When GaTlTe₂ (space group I4/mcm, no. 140) is calculated with r2SCAN+rVV10, the magnetic moment is 0.00 μB per atom. We ran r2SCAN+rVV10 on KLiCdS2 (space group I-4m2) and found that its magnetic moment is 0.00 μB per atom. When VNaRb₂I₆ (space group C2/m, no. 12) is calculated with r2SCAN+rVV10 (remark: the magnetic order is undecided), the magnetic moment is 0.00 μB per atom. We ran DFT (r2SCAN) on Cd₂RbCs₃O₄ (space group P2₁, no. 4) and found that its magnetic moment is 0.00 μB per atom. We ran r2SCAN+rVV10 on CuLa₂Sb₂ (space group P4̄m2, no. 115) and found that its magnetic moment is 0.00 μB per atom. We ran r2SCAN+U on Ta₂Fe₄O₉ (space group C2, no. 5) and found that its magnetic moment is 0.00 μB per atom. When LiNiSe₂O₈ (space group P1̄, no. 2) is calculated with DFT (r2SCAN), the magnetic moment is 0.00 μB per atom. When Cs2PtI4 (space group P4/mmm) is calculated with r2SCAN+rVV10, the magnetic moment is 0.00 μB per atom.